compound  space group  method  result
CaHfNa₂Se₄  P2/m, No. 10  r2SCAN  conventional cell volume (Z = 1) 195.4 Å³
ReS₂Se₂Sn  P3m1, No. 156  PBE+D3(BJ)  conventional cell volume 249.8 Å³; number of atoms in the cell 12
NbWMo2  Cmm2  r2SCAN+rVV10  conventional cell volume 128.8 Å³; number of formula units Z 2
InMgN₃Si  Cc, No. 9  PET-MAD-S 1.6 (machine-learned potential)  conventional cell volume 290.0 Å³; number of atoms in the cell 24
AgHf₂V₃  R3̄m, No. 166  MACE-MPA-0 (machine-learned potential)  conventional cell volume (hexagonal axes, Z = 3) 304.7 Å³
Hf₃O₈V  C222, No. 21  PBEsol  conventional cell volume (24 atoms) 311.5 Å³
BaPt₄Y  F4̄3m, No. 216  r2SCAN  conventional cell volume 477.7 Å³; number of formula units Z 4
CrO₅Ti₂  P1̄, No. 2  r2SCAN+U  conventional cell volume 168.8 Å³; number of formula units Z 2
Ba2GdTaO6  I4/m  r2SCAN  conventional cell volume 307.4 Å³; number of formula units Z 2
CuNiSb  P4/nmm, No. 129  PBEsol  conventional cell volume (Z = 2) 90.16 Å³
Tb2Pd2In  P4/mbm  PBEsol  conventional cell volume (10 atoms) 213.2 Å³
Ta4MoAs4  I4/m  PBEsol  conventional cell volume 320.0 Å³; number of atoms in the cell 18
N₅Ta₈  Cmmm, No. 65  PBE  conventional cell volume (Z = 2) 329.6 Å³; volume per atom 12.68 Å³
B₈La  P6/mmm, No. 191  WC  conventional cell volume (Z = 1) 135.5 Å³
GeLiNiO₄  Cmcm, No. 63  PBE+U  conventional cell volume (28 atoms) 293.4 Å³
In₂SSe₂  Imm2, No. 44  PBEsol  conventional cell volume (Z = 2) 276.7 Å³; volume per atom 27.67 Å³
Ag2InGaTeSe3  P1  MACE-MPA-0 (machine-learned potential)  conventional cell volume (8 atoms) 230.9 Å³
HfO₄Sn  I4₁/a, No. 88  PBEsol  conventional cell volume (24 atoms) 268.4 Å³
Ca₃N₆Nd₂Pu  C2/m, No. 12  r2SCAN  conventional cell volume (Z = 2) 374.2 Å³
NbPt₆Zn  P4/mmm, No. 123  PBEsol  conventional cell volume (8 atoms) 119.6 Å³
strontium peroxide (SrO₂)  I4/mmm, No. 139  PBEsol  conventional cell volume (6 atoms) 81.68 Å³
PN2Cl5  P1  PET-MAD-S 1.6+D3(BJ) (machine-learned potential)  conventional cell volume 210.0 Å³; number of formula units Z 1; volume per atom 26.25 Å³
IrGe  P63mc  PBEsol  conventional cell volume 82.08 Å³; number of formula units Z 2; volume per atom 20.52 Å³
La₃PbTe₄  Cmmm, No. 65  PET-MAD-S 1.6 (machine-learned potential)  conventional cell volume 553.5 Å³; number of formula units Z 2